DFT results

With r2SCAN+rVV10, we obtain for K$_3$Se$_6$UY$_2$ [C2/m, #12] a hole effective density of states (Nv) at 300 K of 5.4e+20 per cm³, a ΔE to next VB (same spin) of 0.00 eV and an energy spacing ΔE between the α- and β-spin valence-band tops of 2.10 eV.
Calculations on Rb3UPu2Te6 [C2/m] with r2SCAN+rVV10 yield a hole effective density of states (Nv) at 300 K of 1.2e+20 per cm³, a ΔE to next VB (same spin) of 0.03 eV and an energy spacing ΔE between the α- and β-spin valence-band tops of 1.23 eV.
With r2SCAN+U, we obtain for NiO$_{12}$P$_3$SrTi [R3, #146] a hole effective density of states (Nv) at 300 K of 4e+20 per cm³, a ΔE to next VB (same spin) of 0.00 eV and an energy spacing ΔE between the α- and β-spin valence-band tops of 0.21 eV.
Calculations on Cr$_4$F$_{11}$O [P1, #1] with r2SCAN+U yield a hole effective density of states (Nv) at 300 K of 1.1e+21 per cm³, a ΔE to next VB (same spin) of 0.25 eV and an energy spacing ΔE between the α- and β-spin valence-band tops of 2.03 eV.
Calculations on F$_6$Ni$_2$Sr [P-31m, #162] with r2SCAN+U yield a hole effective density of states (Nv) at 300 K of 1.2e+21 per cm³, a ΔE to next VB (same spin) of 0.00 eV and an energy spacing ΔE between the α- and β-spin valence-band tops of 0.06 eV.
Calculations on CaF$_6$V [C2/m, #12] with r2SCAN+U yield a hole effective density of states (Nv) at 300 K of 2e+21 per cm³, a ΔE to next VB (same spin) of 2.65 eV and an energy spacing ΔE between the α- and β-spin valence-band tops of 2.73 eV.
Calculations on Cl$_{18}$Nb$_6$Rb$_2$V [R-3, #148] with r2SCAN+U yield a hole effective density of states (Nv) at 300 K of 2.2e+20 per cm³, a ΔE to next VB (same spin) of 0.16 eV and an energy spacing ΔE between the α- and β-spin valence-band tops of 0.01 eV.
With r2SCAN+rVV10, we obtain for Br$_6$CsNaNb [P-31c, #163] a hole effective density of states (Nv) at 300 K of 1.3e+20 per cm³, a ΔE to next VB (same spin) of 0.00 eV and an energy spacing ΔE between the α- and β-spin valence-band tops of 1.85 eV.
Calculations on the cerium manganese iodide CeMnI6 [P-31m, no. 162] with r2SCAN+U+rVV10 yield a hole effective density of states (Nv) at 300 K of 6.4e+19 per cm³, a ΔE to next VB (same spin) of 0.03 eV and an energy spacing ΔE between the α- and β-spin valence-band tops of 0.02 eV.
With r2SCAN meta-GGA, we obtain for K4(O2)6Cl [Im-3] a hole effective density of states (Nv) at 300 K of 2.6e+20 per cm³, a ΔE to next VB (same spin) of 0.00 eV and an energy spacing ΔE between the α- and β-spin valence-band tops of 0.01 eV.
Calculations on BaCoLi$_2$O$_4$ [I-42m, #121] with r2SCAN+U yield a hole effective density of states (Nv) at 300 K of 3.2e+20 per cm³, a ΔE to next VB (same spin) of 0.00 eV and an energy spacing ΔE between the α- and β-spin valence-band tops of 0.01 eV.
With r2SCAN meta-GGA, we obtain for GdLa$_7$O$_{12}$ [I2$_1$2$_1$2$_1$, #24] a hole effective density of states (Nv) at 300 K of 4.6e+20 per cm³, a ΔE to next VB (same spin) of 0.00 eV and an energy spacing ΔE between the α- and β-spin valence-band tops of 0.02 eV.
Calculations on Ca7Cu17O24 [Pm] with r2SCAN meta-GGA yield a hole effective density of states (Nv) at 300 K of 1.6e+20 per cm³, a ΔE to next VB (same spin) of 0.01 eV and an energy spacing ΔE between the α- and β-spin valence-band tops of 0.04 eV.
Calculations on C$_{26}$H$_{18}$Br$_4$CuN$_4$O$_2$ [P-1, #2] with r2SCAN+rVV10 yield a hole effective density of states (Nv) at 300 K of 2.3e+20 per cm³, a ΔE to next VB (same spin) of 0.17 eV and an energy spacing ΔE between the α- and β-spin valence-band tops of 0.01 eV.
With r2SCAN+rVV10, we obtain for ClGdH$_2$O$_2$ [Pnma, #62] a hole effective density of states (Nv) at 300 K of 7.8e+19 per cm³, a ΔE to next VB (same spin) of 0.01 eV and an energy spacing ΔE between the α- and β-spin valence-band tops of 0.01 eV.
Calculations on Co$_3$Fe$_8$O$_{16}$Zn [P-4m2, #115] with r2SCAN+U yield a hole effective density of states (Nv) at 300 K of 6.3e+19 per cm³, a ΔE to next VB (same spin) of 0.00 eV and an energy spacing ΔE between the α- and β-spin valence-band tops of 0.87 eV.
Calculations on Br$_8$H$_2$KNp [P-1, #2] with r2SCAN+rVV10 yield a hole effective density of states (Nv) at 300 K of 8.3e+20 per cm³, a ΔE to next VB (same spin) of 0.24 eV and an energy spacing ΔE between the α- and β-spin valence-band tops of 0.00 eV.
Calculations on KO$_5$PuV [C2/c, #15] with r2SCAN meta-GGA yield a hole effective density of states (Nv) at 300 K of 9.4e+20 per cm³, a ΔE to next VB (same spin) of 0.23 eV and an energy spacing ΔE between the α- and β-spin valence-band tops of 1.75 eV.
Calculations on Cs2VO(P2O7) [Pnma] with r2SCAN+U yield a hole effective density of states (Nv) at 300 K of 4.5e+20 per cm³, a ΔE to next VB (same spin) of 0.00 eV and an energy spacing ΔE between the α- and β-spin valence-band tops of 1.46 eV.
Calculations on AcF$_7$Ir [P2$_1$, #4] with r2SCAN meta-GGA yield a hole effective density of states (Nv) at 300 K of 1.6e+21 per cm³, a ΔE to next VB (same spin) of 0.00 eV and an energy spacing ΔE between the α- and β-spin valence-band tops of 0.26 eV.
Calculations on CuF$_6$GaNa [P-31c, #163] with r2SCAN meta-GGA yield a hole effective density of states (Nv) at 300 K of 2.1e+21 per cm³, a ΔE to next VB (same spin) of 0.00 eV and an energy spacing ΔE between the α- and β-spin valence-band tops of 0.71 eV.
With r2SCAN meta-GGA, we obtain for Ce$_2$N$_6$PuSr$_3$ [C2/m, #12] a hole effective density of states (Nv) at 300 K of 3e+19 per cm³, a ΔE to next VB (same spin) of 0.03 eV and an energy spacing ΔE between the α- and β-spin valence-band tops of 0.69 eV.
With r2SCAN meta-GGA, we obtain for EuK$_3$O$_8$P$_2$ [P2$_1$/m, #11] a hole effective density of states (Nv) at 300 K of 8.8e+20 per cm³, a ΔE to next VB (same spin) of 0.00 eV and an energy spacing ΔE between the α- and β-spin valence-band tops of 0.07 eV.
Calculations on Cs$_2$I$_6$KV [C2/m, #12] with r2SCAN+U+rVV10 yield a hole effective density of states (Nv) at 300 K of 1.7e+20 per cm³, a ΔE to next VB (same spin) of 0.04 eV and an energy spacing ΔE between the α- and β-spin valence-band tops of 0.00 eV.
With r2SCAN+rVV10, we obtain for C$_{30}$H$_{22}$Co$_2$N$_4$O$_{10}$ [P-1, #2] a hole effective density of states (Nv) at 300 K of 1.2e+21 per cm³, a ΔE to next VB (same spin) of 0.13 eV and an energy spacing ΔE between the α- and β-spin valence-band tops of 0.29 eV.
Calculations on PaRb$_2$Se$_6$U$_2$ [C2/m, #12] with r2SCAN+rVV10 yield a hole effective density of states (Nv) at 300 K of 8.1e+20 per cm³, a ΔE to next VB (same spin) of 0.00 eV and an energy spacing ΔE between the α- and β-spin valence-band tops of 2.15 eV.
With r2SCAN+U, we obtain for CrCmO$_4$ [I4$_1$22, #98] a hole effective density of states (Nv) at 300 K of 5.8e+20 per cm³, a ΔE to next VB (same spin) of 0.00 eV and an energy spacing ΔE between the α- and β-spin valence-band tops of 2.24 eV.